Computed values

Within r2SCAN, rhombohedral TlSc₃(BO₃)₄ in No. 155 (temp. 600 K) is found to have a cubic forces at classical thermal displacements percent of harmonic of 19, a four phonon percent of heat carrying phonons scattering of 17 and a tunnelling percent of conductivity of 43.
CuAl5Se8 in P-42m (at 300 K) was studied in r2SCAN, where its cubic forces at classical thermal displacements percent of harmonic equals 18, its four phonon percent of heat carrying phonons scattering equals 10 and its tunnelling percent of conductivity equals 2.
monoclinic KLiPO₃F·H₂O in No. 14 (temp. 300 K) was studied in r2SCAN, where its cubic forces at classical thermal displacements percent of harmonic equals 17.
tetragonal CuIn₂PS₂ in No. 119 (temp. 600 K) was studied in r2SCAN, where its cubic forces at classical thermal displacements percent of harmonic equals 29, its four phonon percent of heat carrying phonons scattering equals 32 and its tunnelling percent of conductivity equals 4.
Within r²SCAN+rVV10, hexagonal Ba₂TeS in No. 194 (temp. 600 K) is found to have a cubic forces at classical thermal displacements percent of harmonic of 30, a four phonon percent of heat carrying phonons scattering of 14 and a tunnelling percent of conductivity of 9.
Within r²SCAN+rVV10, MgCd2Se2S in Cmc21 (at 300 K) is found to have a cubic forces at classical thermal displacements percent of harmonic of 23, a four phonon percent of heat carrying phonons scattering of 21 and a tunnelling percent of conductivity of 2.
Within r²SCAN+rVV10, rhombohedral In₇S₁₀ (indium sulfide) in No. 155 (temp. 300 K) is found to have a cubic forces at classical thermal displacements percent of harmonic of 19, a four phonon percent of heat carrying phonons scattering of 17 and a tunnelling percent of conductivity of 14.
Within r2SCAN, orthorhombic Ca₂HfO₄ (calcium hafnium oxide) in No. 61 (temp. 300 K) is found to have a cubic forces at classical thermal displacements percent of harmonic of 15, a four phonon percent of heat carrying phonons scattering of 6 and a tunnelling percent of conductivity of 11.
trigonal Gd₂GeI₂ in No. 164 (temp. 300 K) was studied in r²SCAN+rVV10, where its cubic forces at classical thermal displacements percent of harmonic equals 20, its four phonon percent of heat carrying phonons scattering equals 9 and its tunnelling percent of conductivity equals 1.
Within r²SCAN+U, rhombohedral In₂AlMoO₆ (indium aluminum molybdenum oxide) in No. 146 (temp. 600 K) is found to have a cubic forces at classical thermal displacements percent of harmonic of 20, a four phonon percent of heat carrying phonons scattering of 6 and a tunnelling percent of conductivity of 9.
rhombohedral Cs-Rb-Zn-Bi compound Cs₂Rb₂ZnBi₂ in No. 166 (temp. 300 K) was studied in r²SCAN+rVV10, where its cubic forces at classical thermal displacements percent of harmonic equals 29, its four phonon percent of heat carrying phonons scattering equals 18 and its tunnelling percent of conductivity equals 12.
Within r²SCAN+U, orthorhombic LiU₃O₈ (lithium uranium oxide) in No. 38 (temp. 600 K) is found to have a cubic forces at classical thermal displacements percent of harmonic of 19, a four phonon percent of heat carrying phonons scattering of 14 and a tunnelling percent of conductivity of 20.
Ca(VO)2(PO4)2 in Fdd2 (at 600 K) was studied in r²SCAN+U, where its cubic forces at classical thermal displacements percent of harmonic equals 19, its four phonon percent of heat carrying phonons scattering equals 25 and its tunnelling percent of conductivity equals 40.
Within r2SCAN, hexagonal Li₂B₁₀H₁₀ (lithium decahydrodecaborate) in No. 181 (temp. 300 K) is found to have a cubic forces at classical thermal displacements percent of harmonic of 16.
Within r²SCAN+rVV10, Ca2SnS4 in Cmmm (at 300 K) is found to have a cubic forces at classical thermal displacements percent of harmonic of 20, a four phonon percent of heat carrying phonons scattering of 6 and a tunnelling percent of conductivity of 3.
Within r2SCAN, LiNbO2 in P63/mmc (at 600 K) is found to have a cubic forces at classical thermal displacements percent of harmonic of 16, a four phonon percent of heat carrying phonons scattering of 24 and a tunnelling percent of conductivity of 3.